1. YBCl (P-3m1, #164): r2SCAN+rVV10 conventional cell volume (6 atoms) 107.8 Å³
2. CeSH (P6_3/mmc, #194): PET-OMat-S (machine-learned potential) conventional cell volume 101.0 Å³, number of atoms in the cell 6